DFT results

Formula & Space group & Functional & Remark & Result \\
\hline
BiI (bismuth(I) iodide) & Pm-3m & PET-OMat-S (machine-learned potential) & doubtful: it includes the strain energy of another functional's geometry & energy relative to the C2/m structure 564.2 meV/atom \\
C12H10Cd2N16 & P-1 & r2SCAN+rVV10 & - & mean Bader basin volume (Cd) 15.7 Å³; mean Bader basin volume (C) 9.5 Å³; mean Bader basin volume (N) 14.6 Å³; mean Bader basin volume (H) 6.1 Å³ \\